We ran r²SCAN + SOC on FeLa<sub>2</sub>Si in R3m, rhombohedral and found that its orbital moments (spins along a, Fe) is 0.055 μB.

We ran r²SCAN + SOC on positive charge carriers (holes) in BaF<sub>4</sub> in P2<sub>1</sub>/m, monoclinic and found that its Seebeck coefficient at 300 K (doping 1e+18 per cm³) is 777 μV/K, its Seebeck coefficient at 300 K (doping 1e+19 per cm³) is 578 μV/K, its Seebeck coefficient at 300 K (doping 1e+20 per cm³) is 380 μV/K and its Seebeck coefficient at 300 K (doping 1e+21 per cm³) is 184 μV/K.

We ran the study of adsorption in HSE06+D4 (starting from r²SCAN's structures) on a Ti<sub>5</sub>In<sub>2</sub>N<sub>3</sub>(01-12) slab in R-3m, rhombohedral and found that its adsorption energy of H by HSE06+D4 is -0.70 eV, its adsorption energy of N by HSE06+D4 is -1.46 eV and its adsorption energy of H less that of N by HSE06+D4 is 0.76 eV.

When RbK2(CO3)2 in R-3m is calculated with r2SCAN, the plasma frequency is 0.79 eV, the rms Fermi velocity is 0.84 ×10⁵ m/s, the resistivity times mean free path is 71.7 ×10⁻¹⁶ Ω m², the lowest plasma frequency is 0.11 eV, the highest plasma frequency is 0.96 eV and the resistivity times mean free path along best axis is 48.4 ×10⁻¹⁶ Ω m².

When CuPd<sub>4</sub>Ni<sub>4</sub> in I4/mmm, tetragonal is calculated with r2SCAN, the largest atomic moment is 0.90 μB, the magnetisation is 0.43 T, the size of the spin polarisation at Fermi level is 77 % and the lead of parallel spins over the best other order is 37 meV per magnetic atom.

When Zn<sub>2</sub>LaGe<sub>2</sub> in I4/mmm, tetragonal is calculated with r2SCAN, the mean Bader basin volume (La) is 22.9 Å³, the mean Bader basin volume (Zn) is 16.5 Å³ and the mean Bader basin volume (Ge) is 22.0 Å³.

We ran r²SCAN+rVV10 on Hg<sub>2</sub>Rb<sub>2</sub>Te<sub>2</sub>Se in C2/m, monoclinic and found that its field gradient Vzz (Rb) is 4.98 ×10²¹ V/m², its field gradient's asymmetry (Rb) is 0.13, its quadrupole coupling size (Rb) is 16.1 MHz, its highest NQR line (Rb) is 8.06 MHz, its field gradient Vzz (Te) is 23.8 ×10²¹ V/m² and its field gradient's asymmetry (Te) is 0.72.

We ran HSE06 + SOC on positive charge carriers (holes) in farringtonite (magnesium orthophosphate) (remark: The holes are so heavy that they may hop rather than move in bands, which the calculation assumes) and found that its Seebeck coefficient at 900 K (doping 1e+18 per cm³) is 861 μV/K, its Seebeck coefficient at 900 K (doping 1e+19 per cm³) is 663 μV/K, its Seebeck coefficient at 900 K (doping 1e+20 per cm³) is 464 μV/K and its Seebeck coefficient at 900 K (doping 1e+21 per cm³) is 265 μV/K.